According to HSE06+BSE, BaBi₂In₂O₇ (space group No. 155) has a binding energy of the lowest Q = 0 exciton of 1.070 eV, an energy of the lowest optically active exciton of 3.281 eV and a 589 nm refractive index with excitonic contributions included of 2.096.

According to DFT (r2SCAN), Ba₂NiThO₆ (space group No. 12) has a volume per atom of 15 Å³/atom.

At the DFT (r2SCAN) level, La₃Ir₄Si₄ (space group No. 71) shows a G-modulus of 61.5 GPa, a Young's modulus E of 162 GPa, a Poisson ratio of 0.31, a mass per unit volume of 10 g/cm3, a bulk modulus under hydrostatic loading of 143 GPa and a universal anisotropy index A^U of 0.18.

According to r²SCAN+U, Rb2PbNpBr8 (space group P2/m) has an average QTAIM charge of Rb of 0.86 e, an average QTAIM charge of Pb of 1.24 e, an average QTAIM charge of Np of 2.19 e and an average QTAIM charge of Br of -0.64 e.

At the HSE06 with spin–orbit coupling level, holes in Li4Ta3NbO12 (space group R3) shows a thermoelectric power (TEP) at 900 K with doping of 1e+18 per cubic centimetre of 881 μV/K, a thermoelectric power (TEP) at 900 K with doping of 1e+19 per cubic centimetre of 683 μV/K, a thermoelectric power (TEP) at 900 K with doping of 1e+20 per cubic centimetre of 485 μV/K and a thermoelectric power (TEP) at 900 K with doping of 1e+21 per cubic centimetre of 290 μV/K.

At the r²SCAN+rVV10 level, PtIn₂(111) [Fm3̄m]/TiS₂(0001) [P3̄m1] (remark: this method failed a lab check: work of separation) shows an interfacial work of separation of 0.868 J m⁻².

At the r²SCANh level, a Fe_Ni center in NiB₂SiO₆ (space group No. 148) (substitution level 1/7) (remark: doubtful: the run may have ended in a false, metastable or unconverged electronic or spin state) shows a theoretical maximum bandgap in the neighbourhood of the Fermi energy of 3.274 eV and a theoretical energy of the lowest unoccupied state relative to the highest occupied state of 0.000 eV.

According to r²SCAN with HSE06 band edges, a Nᵢ center in Sr₂PO₃N (space group No. 62) (at the allowed chemical potentials that minimize its formation energy) has an energy of formation for net charge +3 with the electron chemical potential at the VBM of 1.50 eV, an energy of formation for net charge +2 with the electron chemical potential at the VBM of 1.31 eV, an energy of formation for net charge 0 with the electron chemical potential at the VBM of 3.92 eV, an energy of formation for net charge -1 with the electron chemical potential at the VBM of 6.76 eV and an energy of formation for net charge -2 with the electron chemical potential at the VBM of 10.82 eV.

At the r²SCAN+rVV10 level, Al₄C₃(0001) [R3̄m]/C(111) [Fd3̄m] shows a shortest nearest-neighbour distance across the interface of 1.88 Å.

At the r²SCAN+rVV10 level, Fr2MnVS4 (space group C2/c) shows a distance to the convex hull of 14 meV atom⁻¹, a mass per unit volume of 4.62 g/cm3 and an E_form (SOC) of -1.319 eV per atom.

According to DFT (r2SCAN), Mn₂CoSi₃ (space group No. 143) has an E_form of -0.4 eV per atom.

According to PET-OMAD-S (machine-learned potential), VNb (space group No. 65) has a volume per atom of 15 Å³/atom.

According to r²SCAN+U, NaIn₂VF₆ (space group No. 166) has a mean Bader atomic volume of sodium of 7.8 Å^3, a mean Bader atomic volume of indium of 25.5 Å^3, a mean Bader atomic volume of vanadium of 7.6 Å^3 and a mean Bader atomic volume of fluorine of 14.2 Å^3.

According to DD-RSH-CAM with spin-orbit coupling, NaLaTi2O6 (space group Cmmm) has a theoretical DD-RSH-CAM direct–fundamental gap difference Eg,dir − Eg of 0.02 eV.

In experiments on GeS2 (amorphous), the refractive index is 2.2 (at 589 nm). According to DFT (r2SCAN), germanium disulphide (space group No. 92) has an average high-frequency dielectric constant of 5.630, an orientationally averaged refractive index in the long-wavelength limit of 2.373 and a birefringence Δn (ne − no) of -0.050.

At the r²SCAN+rVV10 shifted to the HSE06 gap level, C16H11MnN4O3 (space group P-1) shows a RI (long-wavelength limit) of 1.89, a high-frequency dielectric constant ε∞ of 3.59, a refractive index at 589 nm of 1.96, a long-wavelength birefringence of 0.274, a Δn at 589 nm of 0.308 and a constringence of 19.

According to r²SCAN+rVV10, NbS2 (space group P1) (layer: kind 3 of 3) has an exfoliation energy normalised by in-plane area of 22.7 meV/Å^2, an exfoliation energy E_exf of 74 meV atom⁻¹, an E_exf (lower-energy stacking) of 24.6 meV/Å^2 and an IE (monolayer) of 6.33 eV.

At the DFT (r2SCAN) level, the Mo 3d XPS peak of La₂MoO₆ (space group No. 121) (reference: molybdenum, in space group 229) shows a core-electron binding energy (CEBE) measured from the VB top of 229.73 eV, a shift in binding energy of 1.83 eV, a ΔBE (initial-state contribution) of -0.20 eV and a final-state contribution to the CLS of 2.03 eV.

According to r²SCAN+rVV10, CsK2Cu3As2 (space group R-3m) has an elastic constant C11 of 46.6 GPa, an elastic constant C12 of 16.0 GPa, an elastic constant C13 of 22.1 GPa, an elastic constant C33 of 48.1 GPa, an elastic constant C44 of 22.1 GPa and an elastic constant C14 of -7.2 GPa.

According to hybrid DFT (HSE06), MgZr(PO₄)₂·4H₂O (space group No. 2) has a theoretical minimum direct band gap of 6.34 eV and a theoretical Eg (with SOC) of 6.33 eV.

At the DFT (r2SCAN) level, Sc2HfZr (space group R3m) shows a L* of 78, an a* of 2, a colour coordinate b* of 3 and a metric chroma C*ab of 4.

At the DFT (r2SCAN) level, La2FePt3Si4 (space group P-4m2) shows an average QTAIM charge of La of 1.61 e, an average QTAIM charge of Fe of 0.18 e, an average QTAIM charge of Pt of -1.80 e and an average QTAIM charge of Si of 0.49 e.

According to DFT (r2SCAN), Co₃InN (space group No. 221) has a Co 3d contribution to N(EF) in states per eV per Co atom of 0.47, an In 5s contribution to N(EF) in states per eV per In atom of 0.037, an In 5p contribution to N(EF) in states per eV per In atom of 0.034 and a N 2p contribution to N(EF) in states per eV per N atom of 0.053.

At the r²SCAN+D3(BJ) level, sodium hydroselenide (space group No. 129) (at the lattice parameters of NaHS) shows a strong-absorption onset (α = 10 μm⁻¹) of 4.893 eV, a R at 589 nm of 11.51 %, a refractive index at 589 nm of 2.027, an optical constant k at λ = 589 nm of 0.000, a refractive index at 193 nm of 2.303 and an optical constant k at λ = 193 nm of 1.801.

At the DFT (r2SCAN) level, TiCu3Al2 (space group P63/mmc) shows a G-modulus of 67 GPa and a Young's modulus E of 174 GPa.

According to r²SCAN+rVV10, HfTe₃(101) [P2₁/m]/InAs(110) [F4̄3m], coincidence cell 2 has a shortest nearest-neighbour distance across the interface of 2.68 Å and an interface dipole potential step ΔV of -0.0240 eV.

At the DFT (r2SCAN) level, Ru₄PtNi (space group No. 6) shows an a-axis lattice constant of 5.413 Å, a b lattice parameter of 4.257 Å, a lattice parameter c of 7.086 Å, a mass per unit volume of 13.62 g/cm3, a mean nearest-neighbour (NN) spacing of 2.604 Å and a β angle of the conventional unit cell of 100.7 °.

At the MACE-MPA-0 (machine-learned potential) level, Tl₂PbI₄ (space group No. 12) shows a volume per atom of 46 Å³/atom.

At the DFT (PBEsol) level, Ti₅Au (space group No. 123) shows a mass per unit volume of 7.281 g/cm3, a mean nearest-neighbour (NN) spacing of 2.831 Å, an a-axis lattice constant of 2.903 Å, a lattice parameter c of 11.81 Å and an average of the 8 shortest interatomic distances from the Au site of 2.841 Å.

According to r²SCAN+rVV10, Hg₄TeSeS₂(101) surface (space group No. 121) (terminated by a half-occupied layer of Te over Hg) has a Δz of surface Te (positive away from the slab center) of 0.13 Å.

At the DFT (r2SCAN) level, LaZnAs₂ (space group No. 129) shows a R at λ = 450 nm of 43 %, a R at λ = 550 nm of 34 %, a R at λ = 633 nm of 30 % and a R at λ = 650 nm of 31 %.

At the DFT (PBEsol) level, CaInAlTe₄ (space group No. 125) shows a minimum optical phonon frequency ω_min at the Γ point (imaginary modes negative) of 53.07 1/cm.